First-principles data

Within PBEsol+DMFT, Ta2WCo [#225] (at the lattice parameters of Ta2WRu) is found to have an electronic heat capacity coefficient γ of 20.764 mJ/(mol K²). Within DFT (r2SCAN), SrMoN3 [#1] is found to have an isochoric heat capacity (50 K) of 17.0 J/(mol K), an isochoric heat capacity (100 K) of 42.5 J/(mol K), an isochoric heat capacity (200 K) of 75.0 J/(mol K), an isochoric heat capacity (298 K) of 93.0 J/(mol K), an isochoric heat capacity (600 K) of 113.5 J/(mol K) and an isochoric heat capacity (1000 K) of 120.5 J/(mol K). Within DFT (r2SCAN), Ti12RhAl3 [#123] is found to have an energy above hull of 82 meV/atom, a cohesive energy of 4.79 eV/atom, a states at Fermi level of 1.08 per eV per atom, an unenhanced Sommerfeld coefficient of 40.6 mJ/(mol K²) and a density of 4.80 g/cm³. Within DFT (r2SCAN), La2FeGe4 [#38] is found to have an energy above hull of 40 meV/atom, a cohesive energy of 4.63 eV/atom, a states at Fermi level of 0.44 per eV per atom, an unenhanced Sommerfeld coefficient of 7.35 mJ/(mol K²) and a density of 6.62 g/cm³. Within DFT (PBEsol), Pd2Al3Sn [#224] is found to have a mean linear thermal expansion coefficient at 300 K of 10.43 10⁻⁶/K, a mean Grüneisen parameter at 300 K of 1.712, a heat capacity at constant pressure at 300 K of 143.04 J/(mol K) and an entropy at 298.15 K of 189.12 J/(mol K). Within r2SCAN+rVV10, Pu2NiSb4 [#115] is found to have an energy above hull of 0.0 meV/atom, a cohesive energy of 4.08 eV/atom, a states at Fermi level of 0.52 per eV per atom, an unenhanced Sommerfeld coefficient of 8.54 mJ/(mol K²), a density of 9.93 g/cm³ and a formation energy with spin-orbit coupling of -0.713 eV/atom. LaRhAsN [P4/nmm] was studied in DFT (r2SCAN), where its energy above hull equals 0.0 meV/atom, its cohesive energy equals 5.34 eV/atom, its states at Fermi level equals 0.37 per eV per atom, its unenhanced Sommerfeld coefficient equals 3.48 mJ/(mol K²) and its density equals 8.04 g/cm³. TeSe2 [C2] was studied in r2SCAN+rVV10, where its isochoric heat capacity (50 K) equals 36.3 J/(mol K), its isochoric heat capacity (100 K) equals 58.5 J/(mol K), its isochoric heat capacity (200 K) equals 69.9 J/(mol K), its isochoric heat capacity (298 K) equals 72.6 J/(mol K), its isochoric heat capacity (600 K) equals 74.1 J/(mol K) and its isochoric heat capacity (1000 K) equals 74.7 J/(mol K). ordered Sn0.25Ge0.25Si0.5 [#122] was studied in DFT (r2SCAN), where its isochoric heat capacity (50 K) equals 5.7 J/(mol K), its isochoric heat capacity (100 K) equals 11.7 J/(mol K), its isochoric heat capacity (200 K) equals 19.0 J/(mol K), its isochoric heat capacity (298 K) equals 21.9 J/(mol K), its isochoric heat capacity (600 K) equals 24.1 J/(mol K) and its isochoric heat capacity (1000 K) equals 24.6 J/(mol K). Ga2S2Te [I41md] was studied in DFT (PBEsol), where its lowest optical phonon at the zone centre (negative if imaginary) equals 47.19 cm⁻¹, its mean linear thermal expansion coefficient at 300 K equals 9.318 10⁻⁶/K, its mean Grüneisen parameter at 300 K equals 0.515, its heat capacity at constant pressure at 300 K equals 114.55 J/(mol K) and its entropy at 298.15 K equals 171.20 J/(mol K). Ru4AlGe3 [#123] was studied in DFT (r2SCAN), where its energy above hull equals 20 meV/atom, its cohesive energy equals 5.43 eV/atom, its states at Fermi level equals 0.20 per eV per atom, its unenhanced Sommerfeld coefficient equals 3.76 mJ/(mol K²) and its density equals 9.99 g/cm³. Ca3Mg [#221] was studied in DFT (r2SCAN), where its energy above hull equals 42 meV/atom, its cohesive energy equals 2.00 eV/atom, its states at Fermi level equals 1.10 per eV per atom, its unenhanced Sommerfeld coefficient equals 10.36 mJ/(mol K²) and its density equals 1.63 g/cm³. ScFe4Zn [#216] was studied in DFT (r2SCAN), where its energy above hull equals 113 meV/atom, its cohesive energy equals 4.06 eV/atom, its states at Fermi level equals 0.46 per eV per atom, its unenhanced Sommerfeld coefficient equals 6.48 mJ/(mol K²) and its density equals 6.66 g/cm³. Pt8Al2Ge [#12] was studied in DFT (r2SCAN), where its energy above hull equals 77 meV/atom, its cohesive energy equals 5.71 eV/atom, its states at Fermi level equals 0.38 per eV per atom, its unenhanced Sommerfeld coefficient equals 9.8 mJ/(mol K²), its density equals 16.53 g/cm³ and its formation energy with spin-orbit coupling equals -0.535 eV/atom. Within DFT (r2SCAN), SrPd4Si12 [#204] is found to have an energy above hull of 193 meV/atom, a cohesive energy of 4.52 eV/atom, a states at Fermi level of 0.47 per eV per atom, an unenhanced Sommerfeld coefficient of 18.9 mJ/(mol K²) and a density of 4.77 g/cm³. When BaTiO3 (P4mm) at ambient pressure is measured, the standard entropy is 107.9 J/(mol K) (298 K). rhombohedral barium titanate (BaTiO3) [#160] (under 4 GPa) was studied in DFT (PBEsol), where its entropy at 298.15 K equals 104.85 J/(mol K).